First-principles data

compound, symmetry, theory, result
NaCu4As2, R-3m, DFT-r2SCAN, main component V_zz of the EFG tensor at Na -0.21 ×10²¹ V/m²; EFG asymmetry parameter η at the Na site 0.00; unsigned quadrupole coupling constant (QCC) of Na 0.526 MHz; highest ν_NQR(Na) 0.263 MHz; main component V_zz of the EFG tensor at As -4.09 ×10²¹ V/m²; EFG asymmetry parameter η at the As site 0.00
Cs5Au4At, I4/m, DFT-r2SCAN, main component V_zz of the EFG tensor at At -5.16 ×10²¹ V/m²; EFG asymmetry parameter η at the At site 0.00
BaFeO3, Cmcm, r²SCAN+U, main component V_zz of the EFG tensor at Ba 12.2 ×10²¹ V/m²; EFG asymmetry parameter η at the Ba site 0.35; unsigned quadrupole coupling constant (QCC) of Ba 69.6 MHz; highest ν_NQR(Ba) 35.5 MHz; main component V_zz of the EFG tensor at Fe 15.8 ×10²¹ V/m²; EFG asymmetry parameter η at the Fe site 0.10
CoTcF6, R-3, r²SCAN+U, main component V_zz of the EFG tensor at Co 8.98 ×10²¹ V/m²; EFG asymmetry parameter η at the Co site 0.00; unsigned quadrupole coupling constant (QCC) of Co 91.2 MHz; highest ν_NQR(Co) 19.5 MHz; main component V_zz of the EFG tensor at Tc -0.34 ×10²¹ V/m²; EFG asymmetry parameter η at the Tc site 0.00
Hf4Rh7Sn6, Im-3m, DFT-r2SCAN, main component V_zz of the EFG tensor at Hf 39.8 ×10²¹ V/m²; EFG asymmetry parameter η at the Hf site 0.00; unsigned quadrupole coupling constant (QCC) of Hf 3239 MHz; highest ν_NQR(Hf) 694 MHz; main component V_zz of the EFG tensor at Sn 3.51 ×10²¹ V/m²; EFG asymmetry parameter η at the Sn site 0.00
Cs3BiV2O8, P-3m1, DFT-r2SCAN, main component V_zz of the EFG tensor at Bi 4.79 ×10²¹ V/m²; EFG asymmetry parameter η at the Bi site 0.00; unsigned quadrupole coupling constant (QCC) of Bi 48.9 MHz; highest ν_NQR(Bi) 8.14 MHz; main component V_zz of the EFG tensor at V -1.20 ×10²¹ V/m²; EFG asymmetry parameter η at the V site 0.00
Ba2Ag(PO4)2, C2/m, DFT-r2SCAN, main component V_zz of the EFG tensor at Ag 5.65 ×10²¹ V/m²; EFG asymmetry parameter η at the Ag site 0.55; main component V_zz of the EFG tensor at Ba 6.89 ×10²¹ V/m²; EFG asymmetry parameter η at the Ba site 0.51; unsigned quadrupole coupling constant (QCC) of Ba 39.3 MHz; highest ν_NQR(Ba) 20.5 MHz
Ru2Sb3Te, Pm, DFT-r2SCAN, main component V_zz of the EFG tensor at Te -16.0 ×10²¹ V/m²; EFG asymmetry parameter η at the Te site 0.82
Sr5PdAg2, Pbam, DFT-r2SCAN, main component V_zz of the EFG tensor at Pd -6.66 ×10²¹ V/m²; EFG asymmetry parameter η at the Pd site 0.37; unsigned quadrupole coupling constant (QCC) of Pd 106 MHz; highest ν_NQR(Pd) 31.1 MHz; main component V_zz of the EFG tensor at Ag -1.63 ×10²¹ V/m²; EFG asymmetry parameter η at the Ag site 0.02